Calculations on monoclinic Ga3PAs2 (C2/m) with DFT-HSE06 yield a conventional cell volume of 218.2 Å³, a number of atoms in the cell of 12 and a volume per atom of 18.18 Å³.
Calculations on rhombohedral SrNi5P2 (R-3m) with DFT-r2SCAN yield a conventional cell volume (hexagonal axes, Z = 3) of 333.4 Å³ and a volume per atom of 13.89 Å³.
With MS0, we obtain for rhombohedral KNbO3 (R3m) a conventional cell volume (hexagonal axes) of 198.0 Å³, a number of atoms in the cell of 15 and a volume per atom of 13.20 Å³.
With SG4, we obtain for trigonal zinc fluorozirconate (P-31c) a conventional cell volume of 230.7 Å³ and a number of formula units Z of 2.
With TM, we obtain for cubic Sc2RuPd (Fm-3m) a conventional cell volume of 269.5 Å³ and a number of formula units Z of 4.
Calculations on monoclinic Sr2SiTe2Se2 (P2_1/m) with DFT-r2SCAN yield a conventional cell volume of 433.4 Å³ and a number of formula units Z of 2.
With DFT-r2SCAN, we obtain for Sc2IrPt (P4/mmm) a conventional cell volume of 68.52 Å³, a number of atoms in the cell of 4 and a volume per atom of 17.13 Å³.
Calculations on rhombohedral ZnNiO2 (R-3m) with DFT-HSE06 yield a conventional cell volume (hexagonal axes) of 113.3 Å³ and a number of atoms in the cell of 12.
Calculations on tetragonal LaFeSi (P4/nmm) with DFT-r2SCAN yield a conventional cell volume (Z = 2) of 124.0 Å³ and a volume per atom of 20.66 Å³.
With r2SCAN+D3(BJ), we obtain for tetragonal NaCa2AsO (P4/mmm) a conventional cell volume of 95.36 Å³ and a number of formula units Z of 1.
Calculations on rhombohedral aluminium oxide (R3m) with DFT (LDA) yield a conventional cell volume (hexagonal axes, Z = 3) of 134.1 Å³.
Calculations on tetragonal Hg2SnSiAs4 (I-4) with r2SCAN+D3(BJ)-ATM yield a conventional cell volume of 414.7 Å³ and a number of formula units Z of 2.
Calculations on trigonal ZrSn2Se6 (P-31m) with r2SCAN+D3(BJ) yield a conventional cell volume (Z = 1) of 239.2 Å³.
With DFT-r2SCAN, we obtain for trigonal K3BiAs6Se12 (P-3) a conventional cell volume (22 atoms) of 661.8 Å³ and a volume per atom of 30.08 Å³.
With DFT-HSE06, we obtain for tetragonal La2Rh4CoBi3 (P-4m2) a conventional cell volume (Z = 1) of 217.5 Å³.
With SevenNet-l3i5 (machine-learned potential), we obtain for tetragonal Nb2Se5 (I4/mmm) a conventional cell volume of 596.5 Å³ and a number of atoms in the cell of 14.
Calculations on tetragonal GdNi9Si4 (I4/mcm) with DFT-r2SCAN yield a conventional cell volume of 674.8 Å³ and a number of atoms in the cell of 56.
With DFT-r2SCAN, we obtain for cubic ZrMnSb (F-43m) a conventional cell volume of 252.6 Å³ and a number of formula units Z of 4.
With PET-OMAD-S+D3(BJ) (machine-learned potential), we obtain for rhombohedral In2SeS (R3m) a conventional cell volume (hexagonal axes) of 311.2 Å³, a number of atoms in the cell of 12 and a volume per atom of 25.93 Å³.
Calculations on tetragonal Ag2VF6 (P4_2/mnm) with r2SCAN+U yield a conventional cell volume (18 atoms) of 271.8 Å³.
With DFT-r2SCAN, we obtain for HfPdCuIn (F-43m) a conventional cell volume of 269.2 Å³ and a number of formula units Z of 4.
Calculations on orthorhombic InAl2As3 (Cmc2_1) with DFT-r2SCAN yield a conventional cell volume (24 atoms) of 588.9 Å³.
With CHGNet 0.3.0 (machine-learned potential), we obtain for PdTe2 (P-3m1) a conventional cell volume of 76.31 Å³ and a number of formula units Z of 1.
With BLYP, we obtain for cubic KLaTi2O6 (Fm-3m) a conventional cell volume of 501.7 Å³ and a number of atoms in the cell of 40.